| crystal | symmetry | case | theory | remark | surface formation energy [J/m^2] |
|---|---|---|---|---|---|
| orthorhombic Ba5In4Te4S7(010) | Imm2 | top layer Te, then In | r2SCAN+rVV10 | - | 0.33 |
| Fe6Ga2B | Pnnm | (001) surface | r2SCAN | - | 1.89 |
| rhombohedral ZnGa4As4S(11-20) | R3m | 6.0 Å film | MACE-MPA-0 (machine-learned potential) | - | 0.55 |
| Mg3Ge2 | P43212 | (101) surface, 9.9 Å film | PBEsol | - | 0.73 |
| SrAlSiH | P3m1 | (01-11) surface | r2SCAN | may be polar | 0.95 |
| tetragonal K2BaCu4F16(100) | P422 | - | r2SCAN | may be polar | 0.32 |
| monoclinic BeCuGaSe3(010) | Cm | 7.7 Å film | PBEsol | - | 0.43 |
| Zr5Ge2C3 | R-3m | (01-12) surface | r2SCAN | - | 1.78 |
| orthorhombic Th3C2O(103) | Immm | - | r2SCAN+rVV10 | - | 1.33 |
| monoclinic CuAs2O6(110) | C2/c | top layer O (out of AsO), then As (out of AsO) and 2 O | r2SCAN | - | 0.45 |
| orthorhombic SnTe(100) | Pnma | - | r2SCAN+rVV10 | - | 0.25 |
| M'-type TmTaO4(010) | - | top layer 2 O, then Tm | r2SCAN | - | 0.85 |
| tetragonal Ti3Co2Al(110) | P4/mmm | 6.0 Å film | EAM (force field) | - | 1.50 |
| orthorhombic Sc3AlSi2(113) | Cmcm | - | r2SCAN | - | 1.33 |
| tetragonal Ru2Al3(101) | I4/mmm | 9.0 Å film | PBEsol | - | 2.77 |
| tetragonal ScMo2O6(101) | P42/mnm | - | r2SCAN | - | 1.17 |
| Na2HgGe | Cmcm | (100) surface | r2SCAN+rVV10 | - | 0.45 |
| tetragonal AgCd2AlSe4(100) | I-42m | 15.0 Å film | LDA | doubtful: it includes the strain energy of another functional's geometry | 0.67 |
| tetragonal Ba2LaSF5(101) | P4/nmm | - | r2SCAN | - | 0.48 |
| tetragonal Bi2O2S(103) | I4/mmm | top layer O, then Bi | r2SCAN | - | 0.46 |
| monoclinic SrRhSb(10-1) | P21/c | top layer Rh, then SrSb | r2SCAN+rVV10 | - | 0.93 |
| tetragonal Ga2GeSe(112) | P-4m2 | - | r2SCAN+rVV10 | - | 0.73 |
| monoclinic CaBi2O4(11-1) | C2/c | - | r2SCAN | - | 0.37 |
| rhombohedral Ba3Cr2S6(32-54) | R-3c | - | r2SCAN | - | 0.65 |